Simulation summary

| compound | space group | method | result |
|---|---|---|---|
| Au-Zn compound AuZn3 | P6_3/mmc, No. 194 | r2SCAN | Au 5d partial density of states at the Fermi level per eV per Au atom 0.047; Zn 3d partial density of states at the Fermi level per eV per Zn atom 0.005 |
| Sc-Ir-In compound Sc8IrIn2 | Immm, No. 71 | r2SCAN | Sc 3d partial density of states at the Fermi level per eV per Sc atom 0.77; Ir 5d partial density of states at the Fermi level per eV per Ir atom 0.11; In 5s partial density of states at the Fermi level per eV per In atom 0.009; In 5p partial density of states at the Fermi level per eV per In atom 0.15 |
| Hf-Co-Zn compound Hf2Co3Zn | R-3m, No. 166 | r2SCAN | Hf 5d partial density of states at the Fermi level per eV per Hf atom 0.86; Co 3d partial density of states at the Fermi level per eV per Co atom 0.82; Zn 3d partial density of states at the Fermi level per eV per Zn atom 0.023 |
| Y-Pd-Zn compound Y2PdZn2 | C2/m, No. 12 | r2SCAN | Y 4d partial density of states at the Fermi level per eV per Y atom 0.99; Pd 4d partial density of states at the Fermi level per eV per Pd atom 0.13; Zn 3d partial density of states at the Fermi level per eV per Zn atom 0.010 |
| Au2AgAl | Imm2 | r2SCAN | Au 5d partial density of states at the Fermi level per eV per Au atom 0.058; Ag 4d partial density of states at the Fermi level per eV per Ag atom 0.048; Al 3p partial density of states at the Fermi level per eV per Al atom 0.32 |
| terbium titanium silicide (Tb2Ti3Si4) | P4_12_12, No. 92 | r2SCAN | Tb 5d partial density of states at the Fermi level per eV per Tb atom 0.60; Ti 3d partial density of states at the Fermi level per eV per Ti atom 1.16; Si 3p partial density of states at the Fermi level per eV per Si atom 0.11 |
| Sc-Mg-Pd-Au compound ScMgPdAu | F-43m, No. 216 | r2SCAN | Sc 3d partial density of states at the Fermi level per eV per Sc atom 0.96; Pd 4d partial density of states at the Fermi level per eV per Pd atom 0.17; Au 5d partial density of states at the Fermi level per eV per Au atom 0.076 |
| Ti-Mn-Co compound Ti5MnCo4 | P4/mmm, No. 123 | r2SCAN | Ti 3d partial density of states at the Fermi level per eV per Ti atom 0.57; Mn 3d partial density of states at the Fermi level per eV per Mn atom 0.27; Co 3d partial density of states at the Fermi level per eV per Co atom 0.20 |
| yttrium rhodium phosphide (Y2Rh6P) | Fm-3m, No. 225 | r2SCAN | Y 4d partial density of states at the Fermi level per eV per Y atom 0.18; Rh 4d partial density of states at the Fermi level per eV per Rh atom 1.14; P 3p partial density of states at the Fermi level per eV per P atom 0.14 |
| indium aluminum oxide (InAlO2) | R-3m, No. 166 | r2SCAN | In 5s partial density of states at the Fermi level per eV per In atom 0.003; In 5p partial density of states at the Fermi level per eV per In atom 0.00; Al 3p partial density of states at the Fermi level per eV per Al atom 0.00; O 2p partial density of states at the Fermi level per eV per O atom 0.00 |
| Ca-Mg-Pd compound CaMg2Pd9 | P4/mmm, No. 123 | r2SCAN | Ca 3d partial density of states at the Fermi level per eV per Ca atom 0.16; Pd 4d partial density of states at the Fermi level per eV per Pd atom 0.95 |
| Ti4NiIr | P4/mmm | r2SCAN | Ti 3d partial density of states at the Fermi level per eV per Ti atom 0.51; Ni 3d partial density of states at the Fermi level per eV per Ni atom 0.45; Ir 5d partial density of states at the Fermi level per eV per Ir atom 0.24 |
| Sc2RhZn | Fm-3m | r2SCAN | Sc 3d partial density of states at the Fermi level per eV per Sc atom 0.61; Rh 4d partial density of states at the Fermi level per eV per Rh atom 0.30; Zn 3d partial density of states at the Fermi level per eV per Zn atom 0.015 |
| Hf8RhPd3 | P4/mmm | r2SCAN | Hf 5d partial density of states at the Fermi level per eV per Hf atom 0.64; Rh 4d partial density of states at the Fermi level per eV per Rh atom 0.63; Pd 4d partial density of states at the Fermi level per eV per Pd atom 0.24 |
| La-Ni-In compound La2Ni9In | Cmmm, No. 65 | r2SCAN | La 5d partial density of states at the Fermi level per eV per La atom 0.36; La 4f partial density of states at the Fermi level per eV per La atom 0.046; Ni 3d partial density of states at the Fermi level per eV per Ni atom 0.74; In 5s partial density of states at the Fermi level per eV per In atom 0.043; In 5p partial density of states at the Fermi level per eV per In atom 0.39 |
| Sr2FeSnO6 | Fm-3m | r2SCAN+U | Sr 4d partial density of states at the Fermi level per eV per Sr atom 0.002; Fe 3d partial density of states at the Fermi level per eV per Fe atom 0.30; Sn 5s partial density of states at the Fermi level per eV per Sn atom 0.003; Sn 5p partial density of states at the Fermi level per eV per Sn atom 0.029; O 2p partial density of states at the Fermi level per eV per O atom 0.18 |
| Ti-Nb-Pt compound TiNb2Pt | Ama2, No. 40 | r2SCAN | Ti 3d partial density of states at the Fermi level per eV per Ti atom 0.50; Nb 4d partial density of states at the Fermi level per eV per Nb atom 0.68; Pt 5d partial density of states at the Fermi level per eV per Pt atom 0.27 |
| AgP2 | C2/m | r2SCAN | Ag 4d partial density of states at the Fermi level per eV per Ag atom 0.014; P 3p partial density of states at the Fermi level per eV per P atom 0.041 |
| Ir2CrAl | P4/mmm | r2SCAN | Ir 5d partial density of states at the Fermi level per eV per Ir atom 0.28; Cr 3d partial density of states at the Fermi level per eV per Cr atom 0.45; Al 3p partial density of states at the Fermi level per eV per Al atom 0.10 |
| CuAu2Ga2 | Cmc21 | r2SCAN | Cu 3d partial density of states at the Fermi level per eV per Cu atom 0.096; Au 5d partial density of states at the Fermi level per eV per Au atom 0.078; Ga 4s partial density of states at the Fermi level per eV per Ga atom 0.095; Ga 4p partial density of states at the Fermi level per eV per Ga atom 0.27 |
| Mg-Cr-In compound MgCrIn5 | P4/mmm, No. 123 | r2SCAN | Cr 3d partial density of states at the Fermi level per eV per Cr atom 0.47; In 5s partial density of states at the Fermi level per eV per In atom 0.13; In 5p partial density of states at the Fermi level per eV per In atom 0.28 |
| gadolinium cobalt carbide (GdCoC2) | Amm2, No. 38 | r2SCAN | Gd 5d partial density of states at the Fermi level per eV per Gd atom 0.23; Gd 4f partial density of states at the Fermi level per eV per Gd atom 0.023; Co 3d partial density of states at the Fermi level per eV per Co atom 0.72; C 2p partial density of states at the Fermi level per eV per C atom 0.12 |
| Hf-Ti-Fe compound HfTi5Fe4 | P4/mmm, No. 123 | r2SCAN | Hf 5d partial density of states at the Fermi level per eV per Hf atom 0.92; Ti 3d partial density of states at the Fermi level per eV per Ti atom 0.55; Fe 3d partial density of states at the Fermi level per eV per Fe atom 0.21 |
| Ag6F12Sb | R-3, No. 148 | r2SCAN | Ag 4d partial density of states at the Fermi level per eV per Ag atom 0.76; Sb 5s partial density of states at the Fermi level per eV per Sb atom 0.006; Sb 5p partial density of states at the Fermi level per eV per Sb atom 0.005; F 2p partial density of states at the Fermi level per eV per F atom 0.15 |
| Y-Ni-Pd compound Y8Ni2Pd | C2/m, No. 12 | r2SCAN | Y 4d partial density of states at the Fermi level per eV per Y atom 0.98; Ni 3d partial density of states at the Fermi level per eV per Ni atom 0.43; Pd 4d partial density of states at the Fermi level per eV per Pd atom 0.29 |
| barium iron oxide (Ba4Fe3O10) | I4/mmm, No. 139 | r2SCAN+U | Ba 5d partial density of states at the Fermi level per eV per Ba atom 0.004; Fe 3d partial density of states at the Fermi level per eV per Fe atom 0.11; O 2p partial density of states at the Fermi level per eV per O atom 0.16 |
| Ca-Rh-Al compound Ca3Rh4Al12 | P6_3/mmc, No. 194 | r2SCAN | Ca 3d partial density of states at the Fermi level per eV per Ca atom 0.29; Rh 4d partial density of states at the Fermi level per eV per Rh atom 0.20; Al 3p partial density of states at the Fermi level per eV per Al atom 0.23 |
| Ca-Rh compound Ca5Rh2 | C2/m, No. 12 | r2SCAN | Ca 3d partial density of states at the Fermi level per eV per Ca atom 0.43; Rh 4d partial density of states at the Fermi level per eV per Rh atom 0.32 |
| lanthanum nickel indium silicide (La2Ni4InSi3) | P-4m2, No. 115 | r2SCAN | La 5d partial density of states at the Fermi level per eV per La atom 0.76; La 4f partial density of states at the Fermi level per eV per La atom 0.075; Ni 3d partial density of states at the Fermi level per eV per Ni atom 0.64; In 5s partial density of states at the Fermi level per eV per In atom 0.039; In 5p partial density of states at the Fermi level per eV per In atom 0.47; Si 3p partial density of states at the Fermi level per eV per Si atom 0.46 |
| tantalum carbide (Ta3C2) | R-3m, No. 166 | r2SCAN | Ta 5d partial density of states at the Fermi level per eV per Ta atom 0.32; C 2p partial density of states at the Fermi level per eV per C atom 0.11 |
| samarium palladium arsenide (SmPdAs) | P6_3mc, No. 186 | r2SCAN | Sm 5d partial density of states at the Fermi level per eV per Sm atom 0.47; Pd 4d partial density of states at the Fermi level per eV per Pd atom 0.055; As 4s partial density of states at the Fermi level per eV per As atom 0.005; As 4p partial density of states at the Fermi level per eV per As atom 0.067 |
| Hf-Ti-Ir compound HfTiIr6 | P4/mmm, No. 123 | r2SCAN | Hf 5d partial density of states at the Fermi level per eV per Hf atom 0.27; Ti 3d partial density of states at the Fermi level per eV per Ti atom 0.48; Ir 5d partial density of states at the Fermi level per eV per Ir atom 0.69 |